* Cs3KBi2O5 (Cm): r2SCAN+rVV10 energy above the hull (EAH) 50 meV/atom, cohesive energy (E_coh) 3.55 eV/atom, density ρ 5.42 g/cc, formation energy with SOC -1.442 eV/atom
* Ba2RhPdGa6 (R-3m): r²SCAN real part of the dielectric function at 633 nm 3.3, Im(ε) at 633 nm 21